Crystal; Symmetry; Functional; Remark; Result
triclinic TiFeF₆; P1̄; r²SCAN+U; -; "volume of the unit cell 107.7 Å³; number of formula units Z 1"
rhombohedral Bi₃SbSe₂Te₄; R3m; HSE06+D3(BJ); -; unit cell volume (hexagonal axes, 30 atoms) 900.5 Å³
tetragonal CoPdGeSi; P4mm; SevenNet-l3i5 (machine-learned potential); doubtful: it relaxed to a cell whose proportions differ from the given one's by over 8%; "cell volume V 55.86 Å³; number of atoms in the cell 4"
orthorhombic Al₄GaInAs₆; C222; DFT-PBEsol; -; unit cell volume (24 atoms) 569.7 Å³
orthorhombic Au₄K₅O₈F; Pmmm; DFT-r2SCAN; -; unit cell volume (Z = 1) 283.0 Å³
orthorhombic AgCoFeV; Pmmm; PET-OMat-S (machine-learned potential); -; "conventional cell volume (Z = 1) 52.21 Å³; volume per atom 13.05 Å³"
orthorhombic Al₃GaP₂As₂; Amm2; DFT-PBEsol; -; unit cell volume (16 atoms) 345.3 Å³
tetragonal WSc₂; I4/mmm; HSE03; -; unit cell volume (6 atoms) 127.6 Å³
orthorhombic Ca₂OF₂; Cmmm; DFT-PBEsol; -; "unit-cell volume 143.6 Å³; number of formula units Z 2; volume per atom 14.36 Å³"
orthorhombic Zr₂SrN₃; Immm; DFT-r2SCAN; -; "unit cell volume 180.8 Å³; number of formula units Z 2"
Mg3Zr2; R-3m; DFT-r2SCAN; -; "conventional cell volume (hexagonal axes) 350.0 Å³; number of formula units Z 3"
orthorhombic Ni₂GeSi; Pmc2₁; DFT-PBE; -; unit cell volume (8 atoms) 103.8 Å³